DFT results

GGA-PBEsol run on Hf2Sc2O7 (#227) finished: volume of the conventional unit cell = 1038 Å³, number of atoms in the cell = 88
MACE-MPA-0 (machine-learned potential) run on Pd3Cu7 (C2/m) finished: volume of the conventional unit cell (Z = 2) = 262.1 Å³
optB88-vdW run on PdSe2Br6 (#2) finished: volume of the conventional unit cell (Z = 1) = 256.4 Å³, volume per atom = 28.49 Å³
r²SCAN run on Ti3Ge (#139) finished: volume of the conventional unit cell (Z = 2) = 129.4 Å³
GGA-PBEsol run on Sn4PtNiFe2Nb4 (#82) finished: volume of the conventional unit cell (24 atoms) = 430.6 Å³, volume per atom = 17.94 Å³
r²SCAN run on Ti39PdN40 (#79) finished: volume of the conventional unit cell (Z = 2) = 1536 Å³
optPBE-vdW run on HgNa3F6 (#146) finished: volume of the conventional unit cell (hexagonal axes) = 449.1 Å³, number of formula units Z = 3
r²SCAN run on Pt3IrSr2Ge4 (#115) finished: volume of the conventional unit cell = 192.6 Å³, number of atoms in the cell = 10
r²SCAN run on MnAgLa2Se5 (#63) finished: volume of the conventional unit cell (Z = 4) = 875.2 Å³
MACE-MPA-0 (machine-learned potential) run on Ti2SrSnO6 (#225) finished: volume of the conventional unit cell (Z = 4) = 491.3 Å³
HSE run on Au5Y3 (#189) finished: volume of the conventional unit cell (Z = 1) = 177.7 Å³
GGA-PBEsol run on Tl2ZnSiSe4 (#121) finished: volume of the conventional unit cell (Z = 2) = 398.4 Å³
HSEsol run on InLi5Te4 (#82) finished: volume of the conventional unit cell (20 atoms) = 560.2 Å³
PET-OMAD-S (machine-learned potential) run on Zn3Pd (#139) finished: volume of the conventional unit cell (Z = 2) = 108.9 Å³
r²SCAN run on CsLaRu2O7 (P4/mmm) finished: volume of the conventional unit cell = 162.2 Å³, number of formula units Z = 1
r²SCAN run on Lu2O2S (#164) finished: volume of the conventional unit cell (5 atoms) = 77.45 Å³